DFT results

With DFT-r2SCAN, we obtain for LaVSn3 [P6_3/mmc] a mean atoms-in-molecules (AIM) basin volume for La of 23.9 Å3, a mean atoms-in-molecules (AIM) basin volume for V of 13.5 Å3 and a mean atoms-in-molecules (AIM) basin volume for Sn of 29.2 Å3.